Calculated properties

crystal & space group & system & theory & remark & result \\
\hline
NbW2Mo3 & Cmmm & (010) surface, 9.5 Å film & mBEEF & - & E_vac − EF 3.83 eV \\
LiNdP₄N₈ & Pnma, orthorhombic & at 300 K & r²SCAN & - & cubic anharmonic force as a percentage of the harmonic force at classical thermal displacements 12; percentage share of four-phonon interactions in the scattering of heat-conducting phonons 4; percentage contribution of tunneling to thermal conductivity 6 \\
chalcopyrite silver aluminum diselenide & I4̄2d, tetragonal & As-on-Se substitution & r2SCAN with HSE06 band edges & - & transition level ε(0/−) measured from the VBM 1.19 eV; transition level ε(0/−) measured down from the CBM 1.11 eV \\
AuSn₄InSb₄ & P2, monoclinic & -1.5% uniaxial strain along [001] & HSE06 & - & computed VBM–CBM gap 0.00 eV \\
Tl2PaSb2Se6 & C2/m & - & r2SCAN+rVV10 & - & electron effective mass at 14° from [101̄] 0.34 mₑ; effective electron mass in the b direction 0.91 mₑ; electron effective mass at 7° from [101] 1.3 mₑ \\
P41212 SiO2(101) on R-3c Al2O3(0001), fit 2 & - & - & r2SCAN+rVV10 & - & W_sep 2.60 J m-2; minimum distance across the interface d_min 1.59 Å; dipole-induced potential shift at the interface 2.66 eV \\
PbPdF₄ & I4/mcm, tetragonal & - & r²SCAN & - & vibrational Helmholtz free energy at 50 K 40 meV per atom; vibrational Helmholtz free energy at 100 K 36 meV per atom; vibrational Helmholtz free energy at 200 K 18 meV per atom; vibrational Helmholtz free energy at 298 K -10 meV per atom; vibrational Helmholtz free energy at 600 K -137 meV per atom; vibrational Helmholtz free energy at 1000 K -362 meV per atom \\
Rh₃AuGe₄ & Pm, monoclinic & - & r²SCAN & - & R(450 nm) 51 %; R(550 nm) 53 %; R(633 nm) 52 %; R(650 nm) 51 % \\
Cl as an interstitial at the interface of Er3Si5(11-21) on Si(001) & - & 1.69×10¹⁴ per cm² & r²SCAN & another sort of site lies lower; a nearly equal site gives another shift; a lone dopant may differ; an idealized interface; this method failed its lab check & electron SBH 0.18 eV; Schottky barrier height for holes 0.60 eV \\
BaCuP₂ & P2/m, monoclinic & - & r²SCAN & - & L* value 62; CIE a* 3; colour coordinate b* -2; C* 4 \\
Ca2NbN3 & C2/c & (20-1) surface, ending in N over Ca2NbN, from the bulk band edges & r²SCAN & - & surface electron affinity (EA) 2.09 eV \\
iron(III) sulfate fluoride & P4/n, tetragonal & - & r²SCAN & - & formation energy per atom -1.71 eV atom⁻¹ \\
MgRuBi & P4/nmm, tetragonal & - & r²SCAN & - & size of the Ru NMR quadrupolar coupling CQ 19.6 MHz; max. NQR freq. (Ru) 5.88 MHz; Vzz(Bi) -32.5 ×10²¹ V/m²; electric field gradient asymmetry η at the bismuth nucleus 0.00; size of the Bi NMR quadrupolar coupling CQ 332 MHz; max. NQR freq. (Bi) 55.3 MHz \\
La₅Sn & Cmmm, orthorhombic & - & r²SCAN & - & nearest-neighbour La–La distance 3.55 Å; NN La–Sn separation 3.55 Å \\
BaLaAg₁₀ & Pmmm, orthorhombic & - & r²SCAN & - & formation energy per atom -0.16 eV atom⁻¹ \\
C18H16FNO & P21 & - & r2SCAN+rVV10 & - & average atomic basin volume of carbon from Bader analysis 10.3 Å³; average atomic basin volume of hydrogen from Bader analysis 6.7 Å³; average atomic basin volume of oxygen from Bader analysis 12.7 Å³; average atomic basin volume of nitrogen from Bader analysis 11.0 Å³; average atomic basin volume of fluorine from Bader analysis 16.7 Å³ \\
SrScPd₂Al₄ & Amm2, orthorhombic & - & r²SCAN & - & shear modulus μ 37.3 GPa; Young's modulus 95.5 GPa; negative ratio of transverse to axial strain 0.28; density 4.87 g/cm3; incompressibility K 64.8 GPa; universal anisotropy index A^U 1.3 \\
Cr₃O₈ & C2/m, monoclinic & - & r2SCAN+U+rVV10 & - & convex hull distance ΔE_hull 99 meV per atom; density 3.45 g/cm3 \\
Ba₂Pt₆GeB & R3̄m, rhombohedral & - & r²SCAN & - & ε2 at 3 eV excluding the intraband (Drude) term 10; ε2 at 5 eV excluding the intraband (Drude) term 5.7 \\
GeSi8C9 & P3m1 & - & r2SCAN+rVV10 & - & cell volume per atom 10.5 Å3/atom \\
melt-quenched amorphous Si₀.₇Al₀.₃O₁.₂₁N₀.₄₃ & - & - & r2SCAN+rVV10 & a learned potential made the glass & mean Born effective charge of aluminum 2.76 e; mean Born effective charge of nitrogen -2.10 e; mean Born effective charge of oxygen -1.77 e; mean Born effective charge of silicon 3.18 e \\
HfS2 & R-3m & Sc on Hf's site, in the growth that favours it most & r2SCAN+rVV10 with HSE06 band edges & - & formation energy at the VBM for charge state +1 1.74 eV; formation energy at the VBM for charge state 0 1.32 eV; formation energy at the VBM for charge state -1 1.35 eV \\
WPt₃In₂ & P4/mmm, tetragonal & - & PBEsol & - & cell volume per atom 16.6 Å3/atom \\
R-niobia & - & at 600 K & r²SCAN & - & median MFP of heat-carrying phonons 7.8 nm; median vg (heat carriers) 3.4 km s⁻¹; median heat-carrier lifetime 2.2 ps \\